Formula	Symmetry	Case	Theory	Remark	Result
La2TcO6	P21/c	-	r2SCAN meta-GGA	-	magnetic moment at the Tc site 0.50 μ_B
NbSn2S6	C2/m	Pb substituting for Sn, 1 in 12	optPBE-vdW	doubtful: the cells may differ in a second way, such as a distortion that only some of them made, so their differences needn't come from the stated change	electronic density of states near the Fermi level (within about 0.4 eV) 0.259 states/eV per atom
rhombohedral Sc4Ni2Ru	R-3m	-	r2SCAN meta-GGA	-	average QTAIM atomic volume of Sc 12.1 Å^3; average QTAIM atomic volume of Ni 26.0 Å^3; average QTAIM atomic volume of Ru 23.8 Å^3
tetragonal Cs2TcI2Br4	I4/mmm	-	r2SCAN+rVV10	-	energy above the convex hull 7 meV/atom; crystal binding energy relative to isolated atoms 3.13 eV per atom; theoretical density 4.80 g/cm³; energy of formation including the spin-orbit interaction -1.232 eV per atom